Formula & Method & Remark & Inverse areal capacitance of the interface with ions free to relax [m²/F] & Relaxed-ion equivalent oxide thickness change ΔEOT [angstrom] \\
\hline
cubic CaF$_{2}$ (111)/graphene & r2SCAN+rVV10 & an idealized interface; this method failed its lab check & 8.0 & 2.8 \\